thortveitite-type lutetium pyrosilicate by AFQMC on the volume (against r2SCAN) -> correction by AFQMC to the volume 1.6 %